## WICl3 (space group C2/c, monoclinic)
r2SCAN+U+rVV10 results
b-axis hole mass m_h,b: 4.8 m_0
m_h* (16° from a): 5.1 m_0
m_h at 16° to the (001) plane normal: 13 m_0

## BaSnO2 (space group P21/c, monoclinic)
r2SCAN results
remark: without LO-TO splitting
top zone-centre optical mode: 621 1/cm

## amorphous Sr0.6Y0.4O1.2 on GaN
r2SCAN with hybrid band edges results
remark: a learned potential made the glass; this method failed a lab check: barrier for electrons
conduction band offset (Sr0.6Y0.4O1.2 minus GaN): 1.28 eV

## Cu3TaTe3Se (space group R3m, rhombohedral)
r2SCAN+rVV10 results
DOS effective mass m_d* of the conduction band: 2.5 m_0
effective density of states at the conduction band edge at room temperature: 9.7e+19 cm⁻³
spacing of the two lowest CBs: 0.42 eV
m_h*: 0.47 m_0
effective hole mass for density of states calculations: 0.45 m_0
N_v at room temperature: 7.6e+18 cm⁻³

## YbSeO4 (space group Cmcm)
r2SCAN results
interband part of Im ε(ω) at a photon energy of 3 eV: 1.4
interband part of Im ε(ω) at a photon energy of 5 eV: 0.66

## Ba2CaBi2 (space group Cmc21), electrons
r2SCAN with spin–orbit coupling results
remark: The undoped crystal's own electrons and holes change the coefficient by 10 μV/K or more up to 10¹⁸ per cm³ at 900 K, and the second set's often at heavier doping and lower temperature too. Those values hang on the gap, and on giving electrons and holes the same relaxation time. r2SCAN usually makes a gap too narrow
thermopower at 900 K for a doping level of 1e+18 cm⁻³: -473 uV/K
thermopower at 900 K for a doping level of 1e+19 cm⁻³: -361 uV/K
thermopower at 900 K for a doping level of 1e+20 cm⁻³: -188 uV/K
thermopower at 900 K for a doping level of 1e+21 cm⁻³: -84 uV/K

## Nb4SnSiC2 (space group P-6m2)
r2SCAN results
4d-projected local density of states at the Fermi level per eV per niobium atom: 0.81
5s-projected local density of states at the Fermi level per eV per tin atom: 0.075
5p-projected local density of states at the Fermi level per eV per tin atom: 0.22
3p-projected local density of states at the Fermi level per eV per silicon atom: 0.23
2p-projected local density of states at the Fermi level per eV per carbon atom: 0.090

## Mg2ScZn (space group F-43m, cubic)
PBEsol results
mean atomic volume: 19.2 Å3/atom

## V2Co9Al (space group P4/mmm, tetragonal)
r2SCAN results
average Bader volume of V: 9.1 Å³
average Bader volume of Co: 12.1 Å³
average Bader volume of Al: 5.1 Å³

## Bi3CuS5 (space group C2/m)
HSE06 with spin–orbit coupling results
S_undoped(300 K) with DOS scattering: -18 uV/K
S_undoped(600 K) with DOS scattering: -79 uV/K
S_undoped(900 K) with DOS scattering: -114 uV/K

## La2Ir3Al9 (space group Cmcm, orthorhombic)
r2SCAN results
incompressibility: 130 GPa

## GdHg3(21-30) (space group P63/mmc, hexagonal)
PBEsol results
E_surf: 0.79 J/m^2